{"compound": "As2 Au1 La1", "space_group": "P21/m", "method": "DFT-r2SCAN", "volume of the unit cell [Å³]": 182.0, "number of formula units Z": 2, "volume per atom [Å³]": 22.75}
{"compound": "C1 Hf2", "space_group": "P-3m1", "method": "DFT-HSE06", "unit-cell volume [Å³]": 49.69, "number of formula units Z": 1, "volume per atom [Å³]": 16.56}
{"compound": "Ge1 O6 Si2", "space_group": "C2", "method": "SevenNet-0 (machine-learned potential)", "unit-cell volume (Z = 2) [Å³]": 246.6}
{"compound": "TiBe4Zn", "space_group": "Cmmm", "method": "DFT-r2SCAN", "unit cell volume [Å³]": 124.4, "number of formula units Z": 2, "volume per atom [Å³]": 10.37}